Computed values

Within revPBE, VGeO4 (Cmmm, No. 65) (remark: other calculations of this phase find no net moment) is found to have a magnetic moment per formula unit of 1.00 μB.
YSc2Rh (Pnma) was studied in r2SCAN meta-GGA, where its magnetic moment per formula unit equals 0.57 μB.
ZrNi2Te (Fm-3m) was studied in DFT (PBE), where its magnetic moment per formula unit equals 0.00 μB.
NdCu2BiO2Se2 (P4mm, No. 99) was studied in HISS (remark: another spin order may be lower), where its magnetic moment per formula unit equals 3.00 μB.
Within DFT (PBE), Cs2HfTe3 (Cmcm, No. 63) is found to have a magnetic moment per formula unit of 0.00 μB.
ReCoCu2AuGe (C2/m, No. 12) was studied in r2SCAN meta-GGA, where its magnetic moment per formula unit equals 0.00 μB.
Pb2Sc5Hf2N6 (P6_3/mmc, No. 194) was studied in r2SCAN meta-GGA, where its magnetic moment per formula unit equals 0.00 μB.
Within r2SCAN meta-GGA, 1H-CaAlSi is found to have a magnetic moment per formula unit of 0.00 μB.